[r2SCANh] ZnV2O4 (I41/a): band gap calculated with the r2SCANh hybrid functional = 2.09 eV, difference between the direct and fundamental band gaps (r2SCANh) = 0.14 eV